Simulation summary

Within r2SCANh, orthorhombic LiBaTaSe4 (I222, #23) is found to have a conventional cell volume (Z = 2) of 425.7 Å³. Within vdW-DF2, orthorhombic Ba2HgS5 (Pnma, #62) is found to have a conventional cell volume (32 atoms) of 968.6 Å³ and a volume per atom of 30.27 Å³.